Simulation summary

Co1 O2 (#164) by DFT-PBE -> unit cell volume 36.09 Å³, number of atoms in the cell 3, volume per atom 12.03 Å³
Ba2 Mg1 Sn2 (#12) by PET-OMat-S (machine-learned potential) -> unit cell volume (20 atoms) 719.0 Å³
O2 Si1 (#9) by PBE+D3 -> unit cell volume (Z = 8) 333.9 Å³, volume per atom 13.91 Å³
Ba3 Cr1 N3 (#176) by SevenNet-0 (machine-learned potential) -> unit cell volume 347.0 Å³, number of formula units Z 2